Computed values

AlNbCN (space group P3m1), B substituting for C, 1 in 9 / SevenNet-l3i5 (machine-learned potential) / energy of substitution 1.0 eV
a-ZrO2, Na interstitial, avg. over sites / DFT-r2SCAN (remark: the same calculation in HSE06 failed its lab check; a learned potential made the glass) / charge-state transition level (0/+1) referenced to the VBM 3.70 eV